According to r2SCAN, the (0001) face of La-Ag-Al compound LaAg₃Al₂ (P6/mmm) (top layer a half layer of Ag, then LaAl₂) has a tensile surface stress averaged over directions of -0.1 N/m.
At the r2SCAN level, the (112̄1) face of La-Pt-Al compound LaPt₃Al₂ (P6/mmm) (top layer a half layer of Pt, then LaPt₂Al₂) shows a tensile surface stress averaged over directions of 2.0 N/m.
According to r2SCAN+rVV10, the (010) surface of Sn2OF2 (C2/m) (ending in Sn over 2 F) has a tensile surface stress averaged over directions of -0.2 N/m.
At the r2SCAN level, the (100) face of Y-Sc-Al compound YScAl₄ (F4̄3m) (top layer a half layer of Sc, then 2 Al) shows a tensile surface stress averaged over directions of 1.0 N/m.
At the r2SCAN level, the (001) face of V-Mn-Ru compound V₂MnRu (P4/mmm) (top layer a half layer of Ru, then V) shows a tensile surface stress averaged over directions of 1.7 N/m.
At the r2SCAN+rVV10 level, the (101̄1) face of cesium neodymium telluride CsNdTe₂ (R3̄m) (top layer a half layer of Cs, then Te) (remark: 4f levels left out) shows a tensile surface stress averaged over directions of 0.3 N/m.
According to r2SCAN, the (112) surface of CaCuAuSi2 (I-4m2) (ending in Si over CaCuAu) has a tensile surface stress averaged over directions of 0.5 N/m.
At the r2SCAN level, the (111) surface of Co2MnAl (Fm-3m) (ending in half a plane of Mn over Co) shows a tensile surface stress averaged over directions of -0.3 N/m.
At the r2SCAN level, the (001) surface of Cu5Cr2O10 (P-1) (ending in O over O and Cu) shows a tensile surface stress averaged over directions of 0.8 N/m.
According to r2SCAN+rVV10, the (011) face of K₂ReOCl₅ (Pnma) (top layer KCl, then Cl and O) has a tensile surface stress averaged over directions of 0.0 N/m.
According to r2SCAN, the (001) face of La₃Ni₄P₄O₂ (I4/mmm) (top layer a half layer of O, then La) has a tensile surface stress averaged over directions of 2.5 N/m.
At the r2SCAN level, the (110) surface of CsCl-type LiHg (Pm-3m) (ending in LiHg over LiHg) shows a tensile surface stress averaged over directions of 0.2 N/m.
According to r2SCAN, the (101̄0) face of D8₈ Mn₅Si₃ (top layer Si, then Mn) has a tensile surface stress averaged over directions of 1.4 N/m.
At the r2SCAN level, the (100) face of Ho-Ag-Sn compound Ho₃Ag₄Sn₄ (Immm) (top layer Ho₃Ag₄Sn₄, then Ho₃Ag₄Sn₄) shows a tensile surface stress averaged over directions of 1.2 N/m.
At the r2SCAN level, the (101̄4) face of Zr-Pt-Al compound ZrPt₃Al₂ (P6₃/mmc) (top layer Al, then Pt) shows a tensile surface stress averaged over directions of 2.6 N/m.
According to r2SCAN+rVV10, the (310) face of SbS₂ (C2/m) (top layer S, then Sb) has a tensile surface stress averaged over directions of -0.5 N/m.